Computed values

## BaNdO(BO3) in P-62m, #189
PBE0 results
cell volume V (Z = 3): 320.0 Å³

## Y2CICl in P321, #150
r²SCAN+rVV10 results
cell volume V: 1743 Å³
number of formula units Z: 14

## Ti3W2VN6 in Amm2, #38
GGA-PBE results
cell volume V (Z = 2): 231.1 Å³

## SrYPt2Zn2 in P-3m1, #164
revTPSS results
cell volume V (Z = 1): 126.8 Å³

## Au3Ag2Sn in C2/m, #12
GGA-PBEsol results
cell volume V (Z = 2): 214.6 Å³

## Pt3TeS2Se3 in P3m1, #156
HSE06+D3(BJ) results
remark: doubtful: it relaxed to a cell whose proportions differ from the given one's by over 8%
cell volume V (Z = 1): 169.6 Å³
volume per atom: 18.84 Å³

## Ag3TaSe2Te2 in Cmm2, #35
PET-OMat-S (machine-learned potential) results
cell volume V (Z = 2): 516.6 Å³
volume per atom: 32.29 Å³

## Na2MgTe2 in P-3m1, #164
r²SCAN+rVV10 results
cell volume V: 142.1 Å³
number of atoms in the cell: 5

## Cd2ZnSSe2 in I-4m2, #119
r²SCAN results
cell volume V: 306.7 Å³
number of atoms in the cell: 12

## As in P4/mmm, #123
r²SCAN+D3(BJ) results
cell volume V: 19.44 Å³
number of atoms in the cell: 1
volume per atom: 19.44 Å³

## Tm2IrGa3 in Cm
r²SCAN results
cell volume V: 227.4 Å³
number of atoms in the cell: 12

## K2SrFeO4 in I-4, #82
r²SCAN+U results
cell volume V (Z = 2): 276.0 Å³

## BaSrHf2O6 in Imm2, #44
MACE-MPA-0 (machine-learned potential) results
cell volume V: 288.6 Å³
number of formula units Z: 2
volume per atom: 14.43 Å³

## Sr2PbBi2Si3O12 in P2_1/m, #11
r²SCAN results
cell volume V: 579.6 Å³
number of formula units Z: 2
volume per atom: 14.49 Å³

## La3Mn2As2F7 in C2/m, #12
r²SCAN+U results
cell volume V (28 atoms): 575.7 Å³

## PdAg3 in Cmmm, #65
r²SCAN results
cell volume V: 132.7 Å³
number of formula units Z: 2
volume per atom: 16.59 Å³

## α-quartz SiO2 in P3221
GGA-PBEsol results
cell volume V: 115.3 Å³
number of formula units Z: 3
volume per atom: 12.81 Å³

## Hf2ZrS4Se2 in P3m1
optPBE-vdW results
cell volume V (Z = 1): 218.7 Å³
volume per atom: 24.30 Å³

## MgCdZn2Si2O8 in C2/m, #12
GGA-PBEsol results
cell volume V: 285.1 Å³
number of formula units Z: 2

## Cs3RbC4N4 in Fmm2
r²SCAN results
cell volume V: 1444 Å³
number of formula units Z: 4
volume per atom: 30.09 Å³

## CoRh2SeS3 in R-3m
r²SCAN results
cell volume V (hexagonal axes): 690.8 Å³
number of formula units Z: 6
volume per atom: 16.45 Å³

## Bi in I41/amd
r²SCAN+rVV10 results
cell volume V: 131.8 Å³
number of atoms in the cell: 4

## ferroelectric LiTaO3 in R3c, #161
revPBE results
cell volume V (hexagonal axes): 333.0 Å³
number of atoms in the cell: 30

## TaBi2SbO10 in P4mm, #99
WC results
remark: doubtful: it relaxed to a cell whose proportions differ from the given one's by over 8%
cell volume V (14 atoms): 313.0 Å³